compound	symmetry	method	band gap with spin-orbit coupling in HSE06 [eV]	spin splitting at the valence edge in HSE06 [meV]	spin splitting at the conduction edge in HSE06 [meV]	valley splitting of the valence edge in HSE06 [meV]	excess of the least direct gap over the band gap with spin-orbit coupling in HSE06 [eV]
K4Cd4W3MoTe8Cl12	R3	HSE06 with spin-orbit coupling	1.18	539	2	539	0.00